DFT results

YGe₂ [Cmcm, #63] | DFT (r2SCAN) | formation enthalpy -0.66 eV per atom
SnIn₂MgN₄ [I4̄2m, #121] | BLYP | average volume per atom 16.1 Å³ per atom
InZnPtRh [Pmmm, #47] | DFT (r2SCAN) | reflectance (λ = 450 nm) 47 % | reflectance (λ = 550 nm) 53 % | reflectance (λ = 633 nm) 57 % | reflectance (λ = 650 nm) 57 %
ScTi2N2 [Immm] | DFT (r2SCAN) (remark: without LO-TO splitting) | highest optical phonon frequency at Γ 565 cm⁻¹
amorphous In56Zn28Al16 oxide | r2SCAN+rVV10 (remark: a learned potential made the glass) | mass density 6.07 g/cc
hexagonal WN (0001)/rhombohedral Bi₂Te₃ (0001) interface | r2SCAN+rVV10 | smallest cross-interface atomic separation 2.70 Å | interface dipole potential step ΔV 0.887 eV
MoBa₂O₃F₄ [Cc, #9] | DFT (r2SCAN) | average on-site force constant of Ba 93 N/m | average on-site force constant of Mo 806 N/m | average on-site force constant of O 269 N/m | average on-site force constant of F 73 N/m
In₂ScBiS₆ [P2₁/m, #11] | r2SCAN+rVV10 shifted to the HSE06 gap | theoretical offset of the absorption onset above the band gap 0.27 eV | direct absorption edge (α = 10 μm⁻¹) 3.14 eV | direct contribution to the absorption coefficient at 589 nm 0.00 per μm | ideal PCE at 0.5 μm absorber thickness (direct transitions only) 7.1 %